DFT results

## Bi<sub>2</sub>GeO<sub>5</sub> (Cmc2<sub>1</sub>, orthorhombic), O self-interstitial (O<sub>i</sub>), defect formation energy minimized over growth conditions
r²SCAN with HSE06 band edges results
remark: further charges may be stable
E<sub>form</sub> at the VBM (q = +4): 1.34 eV
E<sub>form</sub> at the VBM (q = +3): 1.13 eV
E<sub>form</sub> at the VBM (q = +2): 0.99 eV
E<sub>form</sub> at the VBM (q = +1): 1.77 eV
E<sub>form</sub> at the VBM (q = 0): 2.48 eV
E<sub>form</sub> at the VBM (q = -1): 4.03 eV

## Tl2CdGeTe4 (I-42m)
Boltzmann equation in r²SCAN results
mean phonon Γ/ω at 300 K (r2SCAN BTE): 13.53 %

## SrCa<sub>2</sub>RhIn (P4/mmm, tetragonal)
DFT-r2SCAN results
Bader volume averaged over Sr sites: 29.2 Å^3
Bader volume averaged over Ca sites: 18.1 Å^3
Bader volume averaged over Rh sites: 40.1 Å^3
Bader volume averaged over In sites: 46.5 Å^3

## Hf3MoRu2 (P4/mmm)
DFT-r2SCAN results
remark: metallic, and in good metals electrons carry most of the heat
Wiedemann–Franz estimate of κ<sub>e</sub> at T = 300 K: 54 W/mK
Pugh's ratio B/G: 2.20
longitudinal sound velocity: 4.84 km/s
transverse wave speed c<sub>T</sub>: 2.57 km/s
average elastic wave velocity v<sub>m</sub>: 2.88 km/s
T<sub>Debye</sub>: 331 K
theoretical minimum κ<sub>L</sub>: 0.83 W/mK

## Ca<sub>3</sub>Sn<sub>2</sub>O<sub>7</sub> (110) surface (Cmc2<sub>1</sub>, orthorhombic), outermost layer O (out of CaO), subsurface Ca (out of CaO) and SnO<sub>2</sub>, from the bulk band edges
DFT-HSE06 results
VBM depth below vacuum: 7.1 eV

## CuCrO<sub>2</sub> (R-3m, rhombohedral)
r²SCAN+U results
Bader volume averaged over Cu sites: 14.2 Å^3
Bader volume averaged over Cr sites: 7.6 Å^3
Bader volume averaged over O sites: 10.9 Å^3

## La<sub>3</sub>BeCrS<sub>7</sub> (P6<sub>3</sub>, hexagonal)
r²SCAN and HSE06 results
highest longitudinal-optic (LO) polar mode frequency: 543 cm⁻¹

## La2MnScS6 (P21/c)
DFT-r2SCAN results
EFG tensor eigenvalue V<sub>zz</sub> for La: -6.47 ×10²¹ V/m²
asymmetry parameter η of the La EFG tensor: 0.45
abs(C<sub>Q</sub>) for La: 32.2 MHz
highest nuclear quadrupole resonance frequency of lanthanum: 6.76 MHz
EFG tensor eigenvalue V<sub>zz</sub> for Mn: -2.03 ×10²¹ V/m²
asymmetry parameter η of the Mn EFG tensor: 0.90

## ordered Ir<sub>2</sub>Mg<sub>0.5</sub>Zn<sub>0.5</sub>Al (I4/mmm, tetragonal)
DFT (LDA) results
volume: 13 Å^3/atom

## Cu(001) on LaAlO3(10−10) (rhombohedral perovskite structure)
r²SCAN+rVV10 results
interfacial distance: 1.42 angstrom

## Nd<sub>3</sub>Cu<sub>4</sub>Sn<sub>4</sub> (Immm, orthorhombic)
DFT-r2SCAN results
stiffness coefficient c<sub>11</sub>: 158 GPa
stiffness coefficient c<sub>12</sub>: 60.5 GPa
stiffness coefficient c<sub>13</sub>: 47.3 GPa
stiffness coefficient c<sub>22</sub>: 141 GPa
stiffness coefficient c<sub>23</sub>: 38.4 GPa
stiffness coefficient c<sub>33</sub>: 163 GPa

## TeO<sub>2</sub>(101) with a TiSi<sub>2</sub>(111) [Fddd] overlayer
r²SCAN+rVV10 results
shortest interatomic distance across the interface: 1.65 angstrom
dipole-induced potential shift at the interface: -0.0777 eV

## Ba<sub>2</sub>ZrS<sub>4</sub>(001)/Ca<sub>2</sub>SiO<sub>4</sub>(100) heterostructure
r²SCAN+rVV10 with HSE06 band edges results
valence band step from Ca<sub>2</sub>SiO<sub>4</sub> to Ba<sub>2</sub>ZrS<sub>4</sub>: 1.44 eV
conduction band step from Ca<sub>2</sub>SiO<sub>4</sub> to Ba<sub>2</sub>ZrS<sub>4</sub>: -3.13 eV

## CoCuTi<sub>2</sub> (Imm2, orthorhombic)
PBEsol+SOC results
near-Fermi-level density of states (DOS, window half-width ≈ 0.2 eV): 0.920 states/eV per atom

## Cu<sub>2</sub>HgGeSe<sub>2</sub>S<sub>2</sub> (C2, monoclinic)
r²SCAN with spin–orbit coupling results
remark: The undoped crystal's own electrons and holes change the coefficient by 10 μV/K or more up to 10¹⁹ per cm³ at 300 K, up to 10²⁰ at 600 K and up to 10²⁰ at 900 K, and the second set's often at heavier doping and lower temperature too. Those values, of which some even have their sign reversed, hang on the gap, and on giving electrons and holes the same relaxation time. r2SCAN usually makes a gap too narrow. HSE06 gives these bands a gap of 0.74 eV
undoped electrical conductivity over relaxation time at 300 K: 0.26 ×10¹⁸ per Ω m s
undoped electrical conductivity over relaxation time at 600 K: 1.1 ×10¹⁸ per Ω m s
undoped electrical conductivity over relaxation time at 900 K: 2.6 ×10¹⁸ per Ω m s

## BaSm2PtO5 (P4/mbm), interstitial H
r²SCAN with HSE06 band edges results
remark: further charges may be stable; 4f levels left out
transition level (+/−) above E<sub>v</sub>: 2.78 eV
transition level (+/−) below E<sub>c</sub>: 1.12 eV

## FeCo<sub>2</sub> (P4/mmm, tetragonal)
r²SCAN with spin-orbit coupling in second variation results
orbital moment m<sub>L</sub> of the most magnetic atom calculated with r²SCAN: 0.046 μB

## Ta<sub>6</sub>Cr<sub>2</sub>MoCo<sub>3</sub> (Immm, orthorhombic)
SevenNet-l3i5 (machine-learned potential) results
enthalpy of formation: -0.2 eV atom⁻¹

## CaLaAl4 (F-43m)
MACE-MPA-0 (machine-learned potential) results
volume: 22 Å^3/atom

## RhF3 (Fd-3m)
DFT-r2SCAN results
rigidity modulus: 31.5 GPa
E-modulus: 78.0 GPa
ν: 0.24
density: 3.92 g/cm3
bulk modulus B: 49.9 GPa
A<sub>U</sub>: 0.08

## Ba<sub>2</sub>Mg<sub>2</sub>As<sub>2</sub>O (C2/m, monoclinic)
DFT-r2SCAN results
energy above hull (E<sub>hull</sub>): 56 meV/atom
E<sub>coh</sub>: 4.00 eV atom⁻¹
density: 4.79 g/cm3

## 2H-WSe<sub>2</sub> (P6<sub>3</sub>/mmc, hexagonal), Mo–P defect pair (Mo<sub>W</sub>–P<sub>Se</sub>)
DFT-HSE06 results
acceptor level (0/−) above E<sub>v</sub>: 0.14 eV
acceptor level (0/−) below E<sub>c</sub>: 1.31 eV

## amorphous 41.8Ta<sub>2</sub>O<sub>5</sub>–58.2ZrO<sub>2</sub> (mol%)
r²SCAN with HSE06's shift results
remark: a learned potential made the glass
calculated optical band gap (Tauc): 4.768 eV
RI at 633 nm: 2.134

## Sc3Ag (Imma)
DFT-r2SCAN results
Sc 3d projected DOS at the Fermi level (states/eV per Sc atom): 0.35
Ag 4d projected DOS at the Fermi level (states/eV per Ag atom): 0.027

## MgRhPt<sub>6</sub> (P4/mmm, tetragonal)
DFT-r2SCAN results
magnetic moment at the Rh site: 0.99 μB

## Cu<sub>3</sub>RhF<sub>8</sub> (C222, orthorhombic)
DFT-r2SCAN results
enthalpy of formation: -1.6 eV atom⁻¹

## RbLiPa<sub>2</sub>Te<sub>5</sub> (I4/mcm, tetragonal)
r²SCAN+rVV10 results
magnetic moment: 0.2 μB per atom

## amorphous 50Ta<sub>2</sub>O<sub>5</sub>–35Nb<sub>2</sub>O<sub>5</sub>–15La<sub>2</sub>O<sub>3</sub> (mol%)
r²SCAN+rVV10 results
remark: a learned potential made the glass
density: 6.29 g/cm3

## SrZrF<sub>6</sub> (Fm-3m, cubic)
DFT-r2SCAN results
per-atom electron population of the occupied Zr(4d) states: 1.5
VBM-referenced center of mass of the occupied Zr 4d partial DOS: -1.89 eV
per-atom electron population of the occupied F(2p) states: 5.6
VBM-referenced center of mass of the occupied F 2p partial DOS: -0.90 eV

## LiAgPd<sub>2</sub>F<sub>8</sub> (Cmmm, orthorhombic)
DFT-r2SCAN results
electron DOS effective mass: 2.3 m₀
conduction band effective density of states N<sub>c</sub> at 300 K: 9e+19 cm⁻³
gap to the next-higher conduction band in the same spin channel: 0.58 eV
hole effective mass: 2.1 m₀
DOS effective mass m*<sub>DOS</sub> (holes): 6.5 m₀
hole effective density of states (Nv) at 300 K: 4.2e+20 cm⁻³

## HfSi<sub>2</sub> on top of Si(001), with segregated As
DFT-r2SCAN results
interfacial energy γ: 0.99 J/m^2

## Sr<sub>8</sub>Mn<sub>3</sub>RuO<sub>16</sub> (I4/mmm, tetragonal)
r²SCAN+U results
stiffness coefficient c<sub>11</sub>: 242 GPa
stiffness coefficient c<sub>12</sub>: 79.1 GPa
stiffness coefficient c<sub>13</sub>: 76.4 GPa
stiffness coefficient c<sub>33</sub>: 250 GPa
stiffness coefficient c<sub>44</sub>: 68.4 GPa
stiffness coefficient c<sub>66</sub>: 79.6 GPa